compound	space group	system	functional	result
Ge3As2Te6	Cm	-	rev-vdW-DF2	exfoliation energy normalised by in-plane area 30.9 meV/Å^2
C6H3Ag2ClO4S	P21/c	-	r2SCAN+rVV10	exfoliation energy normalised by in-plane area 14.9 meV/Å^2; E_exfol/atom 15 meV per atom; ionization potential of the 2D sheet 5.76 eV; monolayer electron affinity 3.63 eV
silver chromium thiophosphate	P2/c	-	r2SCAN+rVV10	exfoliation energy normalised by in-plane area 16.7 meV/Å^2
AuI	P42/ncm	-	r2SCAN+rVV10	exfoliation energy normalised by in-plane area 17.1 meV/Å^2; E_exfol/atom 77 meV per atom; ionization potential of the 2D sheet 5.01 eV
CaLaN	P4/nmm	-	r2SCAN+rVV10	exfoliation energy normalised by in-plane area 63.5 meV/Å^2; E_exfol/atom 152 meV per atom; Fermi-level DOS of the isolated layer 0.56 per eV per atom; monolayer work function 2.84 eV; monolayer thickness excluding van der Waals radii 7.34 angstrom
tin(II) fluoride	P-3m1	-	r2SCAN+rVV10	exfoliation energy normalised by in-plane area 20.2 meV/Å^2; E_exfol/atom 79 meV per atom; E_exf (unrelaxed layer) 30.0 meV/Å^2
1T-TiTe2	P-3m1	-	r2SCAN+rVV10	exfoliation energy normalised by in-plane area 22.5 meV/Å^2
CrIrTe	Cmcm	-	r2SCAN+rVV10	exfoliation energy normalised by in-plane area 25.0 meV/Å^2; E_exfol/atom 61 meV per atom; Fermi-level DOS of the isolated layer 0.37 per eV per atom; monolayer work function 4.79 eV; monolayer thickness excluding van der Waals radii 5.52 angstrom
PrIrCl	P-3m1	-	r2SCAN+rVV10	exfoliation energy normalised by in-plane area 15.6 meV/Å^2; exfoliation energy without dispersion correction 1.4 meV/Å^2
TaNi5Te2	I4/mmm	-	r2SCAN+D4	exfoliation energy normalised by in-plane area 29.3 meV/Å^2; exfoliation energy without dispersion correction 11.0 meV/Å^2
AuTiF6	P-1	-	r2SCAN+U+rVV10	exfoliation energy normalised by in-plane area 22.8 meV/Å^2; E_exfol/atom 78 meV per atom; ionization potential of the 2D sheet 8.37 eV
niobium trisulphide	P21/m	-	r2SCAN+rVV10	exfoliation energy normalised by in-plane area 25.6 meV/Å^2; E_exfol/atom 52 meV per atom; Fermi-level DOS of the isolated layer 0.28 per eV per atom; monolayer work function 5.08 eV; monolayer thickness excluding van der Waals radii 5.87 angstrom
Cu2CrSe4	P-42m	orbitals: Cr Cu Se	r2SCAN+rVV10	exfoliation energy normalised by in-plane area 23.3 meV/Å^2; relative Cr-s weight at the valence band edge of the isolated layer 0.00 %; contribution of chromium d orbitals to the top of the valence band of an isolated single layer 0.00 %; relative Cu-s weight at the valence band edge of the isolated layer 0.00 %; contribution of copper d orbitals to the top of the valence band of an isolated single layer 27 %; relative Se-s weight at the valence band edge of the isolated layer 0.00 %